{"compound": "BaSrPb2O6", "space_group": "Imm2", "method": "hybrid DFT (HSE06)", "unit cell volume [Å³]": 302.0, "number of atoms in the cell": 20, "volume per atom [Å³]": 15.10}
{"compound": "calcium gallium sulfide (CaGa2S4)", "space_group": "Cccm, no. 66", "method": "r2SCAN+D3(BJ)-ATM", "unit cell volume [Å³]": 609.4, "number of atoms in the cell": 28}
{"compound": "Hf2TiNbN4", "space_group": "R3m, no. 160", "method": "DFT (r2SCAN)", "unit cell volume (hexagonal axes, Z = 3) [Å³]": 260.9}
{"compound": "dicopper sulfide (Cu2S)", "space_group": "Pn-3m, no. 224", "method": "DFT (PBEsol)", "unit cell volume [Å³]": 115.9, "number of formula units Z": 2}
{"compound": "barium rhodate (BaRhO3)", "space_group": "P6_3/mmc, no. 194", "method": "MACE-MPA-0 (machine-learned potential)", "unit cell volume (10 atoms) [Å³]": 149.8}
{"compound": "LaTiNbO6", "space_group": "Pc", "method": "DFT (r2SCAN)", "unit cell volume [Å³]": 456.5, "number of formula units Z": 4}
{"compound": "Mg3ZnO4", "space_group": "C2/m, no. 12", "method": "PET-OMAD-S+D3(BJ) (machine-learned potential)", "unit cell volume [Å³]": 147.8, "number of formula units Z": 2, "volume per atom [Å³]": 9.235}
{"compound": "SrCa", "space_group": "Pm-3m", "method": "PET-OMat-S (machine-learned potential)", "unit cell volume [Å³]": 95.12, "number of atoms in the cell": 2, "volume per atom [Å³]": 47.56}